First-principles data

compound & space group & case & method & defect's formation energy in mid-gap, under the growth that favours it [eV] \\
\hline
rubidium cadmium oxide Rb$_6$CdO$_4$ & P6$_3$mc & N at the O position & the study of a defect (r2SCAN+rVV10, against HSE06's band edges) & 2.60 \\